orthorhombic ordered Ge0.5Si0.5O2 (Fmmm, no. 69); DFT (PBE); unit-cell volume 947.5 Å³; number of atoms in the cell 48
tetragonal Y2InGe2 (P4/mbm, no. 127); r2SCAN meta-GGA; unit-cell volume 228.1 Å³; number of formula units Z 2
monoclinic YBiIrSe5 (C2/m, no. 12); r2SCAN+rVV10; unit-cell volume 752.6 Å³; number of formula units Z 4; volume per atom 23.52 Å³
GaAl2P2As (P3m1); DFT (PBEsol); unit-cell volume (6 atoms) 126.8 Å³
orthorhombic Sr2ZrPbO6 (Pmm2, no. 25); DFT (PBE); unit-cell volume (10 atoms) 153.0 Å³
rocksalt CoO; HSE06+D3; unit-cell volume (Z = 4) 77.12 Å³; volume per atom 9.640 Å³
trigonal SnPtS2Se2 (P3m1, no. 156); PBE+D3(BJ); unit-cell volume 260.3 Å³; number of formula units Z 2; volume per atom 21.69 Å³
alpha-LiAlO2 (R-3m); r2SCAN0; unit-cell volume (hexagonal axes) 93.84 Å³; number of formula units Z 3; volume per atom 7.820 Å³
tetragonal Sr2Pt3LiBi4 (P-4m2, no. 115); DFT (PBEsol); unit-cell volume 252.3 Å³; number of atoms in the cell 10
orthorhombic Au2AgAl (Cmmm, no. 65); DFT-LDA; unit-cell volume 128.5 Å³; number of formula units Z 2
monoclinic In4AlGaP4As2 (Cm, no. 8); revPBE; unit-cell volume (Z = 2) 621.7 Å³
monoclinic Sc2Hf4Sn3N3 (C2/c, no. 15); r2SCAN meta-GGA; unit-cell volume 801.1 Å³; number of atoms in the cell 48
orthorhombic Ag6AlSn (Pmm2, no. 25); MACE-MPA-0 (machine-learned potential); unit-cell volume 146.4 Å³; number of atoms in the cell 8; volume per atom 18.30 Å³
hexagonal Pt2Au2CdGe (P-6m2, no. 187); MACE-MPA-0 (machine-learned potential); unit-cell volume (6 atoms) 105.4 Å³; volume per atom 17.56 Å³
tetragonal ScSnTe (P4/nmm, no. 129); HSE06 hybrid DFT; unit-cell volume (Z = 2) 150.5 Å³
half-Heusler ScPdSb; r2SCAN meta-GGA; unit-cell volume 255.2 Å³; number of formula units Z 4
rhombohedral C4Cl3CoO4Si (R3, no. 146); r2SCAN+D3(BJ); unit-cell volume (hexagonal axes, 39 atoms) 732.7 Å³
monoclinic W3Pt2Si4 (C2/m, no. 12); r2SCAN meta-GGA; unit-cell volume (18 atoms) 259.8 Å³
orthorhombic Mg3HfZr2Ni6 (Immm, no. 71); r2SCAN+rVV10; unit-cell volume 353.1 Å³; number of atoms in the cell 24
hexagonal HfTiBS (P6_3mc, no. 186); DFT (PBEsol); unit-cell volume (Z = 2) 113.3 Å³
orthorhombic MnCo4Ru (Amm2, no. 38); DFT (PBEsol) (remark: doubtful); unit-cell volume (Z = 2) 126.9 Å³
SnSi3C4 (P-43m); DFT (PBE); unit-cell volume 94.55 Å³; number of atoms in the cell 8
Mg2La3Au3Sn (Amm2); DFT (PBEsol); unit-cell volume 439.6 Å³; number of atoms in the cell 18
tetragonal Sr2LaNbO6 (P4/mmm, no. 123); SevenNet-l3i5 (machine-learned potential); unit-cell volume 164.2 Å³; number of formula units Z 1